First-principles data

[LDA] zinc-blende HgSe (No. 216): cell volume V = 225.2 Å³, number of formula units Z = 4